First-principles data

We ran revPBE+D3 on tetragonal Ge3Ta5 (space group I4/mcm) and found that its unit cell volume is 515.8 Å³, its number of atoms in the cell is 32 and its volume per atom is 16.12 Å³.
We ran LDA on 1T-S2Ti and found that its unit cell volume is 52.01 Å³ and its number of formula units Z is 1.
When cubic MoV4Zr (space group F-43m) is calculated with r²SCAN+rVV10, the unit cell volume is 363.9 Å³ and the number of atoms in the cell is 24.
We ran PBE on tetragonal GeO4Sn (space group I-4m2) and found that its unit cell volume is 149.9 Å³ and its number of formula units Z is 2.